DFT results

cubic MgRh2O4 (space group Fd-3m, cubic), temperature: 300, grain: 50 | Boltzmann equation in PET-MAD, on a structure that the potential relaxed and DFT didn't | share of the lattice thermal conductivity that is tunnelling between modes at 300 K by the Boltzmann equation in a learned potential 1.03 % | share of the heat-carrying phonons' scattering that is by four-phonon collisions at 300 K by the Boltzmann equation in a learned potential 3.0 % | free path beyond which half of the heat is carried at 300 K by the Boltzmann equation in a learned potential 175.9 nm | lattice thermal conductivity along a at 300 K by the Boltzmann equation in a learned potential 52.43 W/(m K) | lattice thermal conductivity along b at 300 K by the Boltzmann equation in a learned potential 52.43 W/(m K) | lattice thermal conductivity along c at 300 K by the Boltzmann equation in a learned potential 52.43 W/(m K)